Calculated properties

DFT-r2SCAN gives Al as a dilute alloying solute in TiTaN₂ (P4/mmm) (remark: it replaces Ta; with a chemical potential of -1.56 eV for the replaced atom) an impurity solution energy relative to its pure element of -1.98 eV.

DFT-r2SCAN predicts that As as a dilute alloying solute in ThRu₂Si₂ (I4/mmm) (remark: it replaces Si; with a chemical potential of -1.94 eV for the replaced atom) has an impurity solution energy relative to its pure element of -1.74 eV.

DFT-r2SCAN gives Ta as a dilute alloying solute in Co₇NiSi₁₆ (Fm-3m) (remark: it replaces Si; with a chemical potential of -0.25 eV for the replaced atom) an impurity solution energy relative to its pure element of 0.35 eV.

DFT-r2SCAN predicts that Al as a dilute alloying solute in Y₂BiO₂ (I4/mmm) (remark: it replaces Y; with a chemical potential of -2.72 eV for the replaced atom) has an impurity solution energy relative to its pure element of -0.04 eV.

DFT-r2SCAN gives the dilute O_N defect in antiperovskite Mn₃SnN (remark: with a chemical potential of -1.43 eV for the replaced atom) an impurity solution energy relative to its pure element of -2.68 eV.

DFT-r2SCAN gives a dilute S solute in Co2Ge (Pnma) (remark: it replaces Ge; with a chemical potential of -0.21 eV for the replaced atom) an impurity solution energy relative to its pure element of 0.02 eV.

DFT-r2SCAN predicts that Fe as a dilute alloying solute in delta-Ni₂Si (remark: it replaces Ni; with a chemical potential of -0.64 eV for the replaced atom) has an impurity solution energy relative to its pure element of 0.01 eV.

DFT-r2SCAN gives Hf as a dilute alloying solute in W5Si3-type V₅Si₃ (remark: it replaces V; with a chemical potential of -0.82 eV for the replaced atom) an impurity solution energy relative to its pure element of -0.31 eV.

DFT-r2SCAN predicts that P as a dilute alloying solute in bct In (remark: it replaces In) has an impurity solution energy relative to its pure element of 0.93 eV, a dissolution energy at saturation of 1.69 eV and a volume change of the host lattice of -6.8 Å³ per solute atom.